Simulation summary

When ordered SnS$_{0.5}$Te$_{0.5}$ (space group Pm) is calculated with DFT-PBEsol, the unit-cell volume is 116.4 Å³ and the number of atoms in the cell is 4.
We ran SevenNet-l3i5 (machine-learned potential) on CrSr$_{3}$N$_{3}$ (space group P6$_{3}$/m) (remark: doubtful: it relaxed to a cell whose proportions differ from the given one's by over 8%) and found that its unit-cell volume is 303.1 Å³ and its number of formula units Z is 2.
We ran DFT-r2SCAN on Al$_{11}$Zn$_{18}$ (space group Cm) and found that its unit-cell volume (58 atoms) is 917.0 Å³.
We ran r2SCAN+rVV10 on TiCsCl$_{3}$ (space group Cmcm) and found that its unit-cell volume is 541.2 Å³ and its number of atoms in the cell is 20.